First-principles data

- AgCd2InSe4 [Cm]: MACE-MPA-0 (machine-learned potential) unit cell volume (Z = 2) 476.3 Å³
- LiSr2CuSb2 [P-6m2]: PET-MAD-S 1.6 (machine-learned potential) unit cell volume 161.9 Å³, number of atoms in the cell 6, volume per atom 26.98 Å³
- GeS2F12 [Pnnm]: r²SCAN+rVV10 unit cell volume (Z = 2) 416.7 Å³
- TaNb2N4 [P4/mmm]: PBEsol unit cell volume (7 atoms) 77.49 Å³
- RuO2 [P42/mnm]: PBE unit cell volume (6 atoms) 63.72 Å³, volume per atom 10.62 Å³
- EuPdGe3 [I4mm]: SevenNet-l3i5 (machine-learned potential) unit cell volume 206.8 Å³, number of atoms in the cell 10
- BaMnNpO5 [C2/c]: r²SCAN+U unit cell volume 534.4 Å³, number of formula units Z 4
- TmH2 [Fm-3m]: r2SCAN unit cell volume (Z = 4) 129.4 Å³
- Y3Al [Pm-3m]: r2SCAN unit cell volume (Z = 1) 110.2 Å³
- Ba2N2F [C2/c]: r2SCAN unit cell volume (20 atoms) 396.4 Å³
- SrAuSn2 [Cmcm]: r2SCAN unit cell volume 443.0 Å³, number of atoms in the cell 16
- K3Ni2O4 [Cmcm]: r²SCAN+U unit cell volume 574.2 Å³, number of atoms in the cell 36
- K2Ca(CO3)2 [R-3m]: revPBE unit cell volume (hexagonal axes, 33 atoms) 508.5 Å³, volume per atom 15.41 Å³
- In2Al5GaSe4S4 [Cm]: rVV10 unit cell volume 801.0 Å³, number of formula units Z 2
- ordered Ge0.5Sn0.5TiS3 [P4/mmm]: PET-OMAD-S (machine-learned potential) unit cell volume (10 atoms) 201.8 Å³
- Cs2SrTe2O8 [R-3m]: r2SCAN unit cell volume (hexagonal axes) 761.6 Å³, number of atoms in the cell 39
- Mo2Al3 [I4/mmm]: PBE unit cell volume (10 atoms) 154.9 Å³
- Ag6ZnGa [P4/mmm]: PBEsol unit cell volume (8 atoms) 129.5 Å³
- BaSi2 [R-3m]: r2SCAN unit cell volume (hexagonal axes) 476.5 Å³, number of atoms in the cell 18, volume per atom 26.47 Å³
- VRhP [Pnma]: r2SCAN unit cell volume (12 atoms) 159.2 Å³
- BaCdAlF7 [P2/c]: r²SCAN+rVV10 unit cell volume (40 atoms) 522.8 Å³, volume per atom 13.07 Å³
- GaN: r2SCAN unit cell volume (4 atoms) 46.73 Å³
- Hg2NiTeO6 [R-3]: r²SCAN+U unit cell volume (hexagonal axes) 356.7 Å³, number of formula units Z 3
- Li2TlBiO4 [I-42m]: r2SCAN unit cell volume 210.2 Å³, number of formula units Z 2